{"compound": "Tl2MgSiTe4", "space_group": "#121", "method": "r2SCAN meta-GGA", "total magnetic moment [μB per formula unit]": 0.00}
{"compound": "Co3Al2Si3O12", "space_group": "#230", "method": "PBE+U", "remark": "in its own antiferromagnetic order", "net moment [μB/formula unit]": 0.00}